DFT results

## SrGaS3 (P-1)
r2SCAN results
E_f: -1.37 eV per atom

## MnTeO4 (P2/c)
r2SCAN+U results
E_f: -1.51 eV per atom

## Cs3LiTi7O16 (P1)
r2SCAN results
E_f: -3.10 eV per atom

## Ti3VSn2N2 (P3m1)
r2SCAN results
E_f: -1.04 eV per atom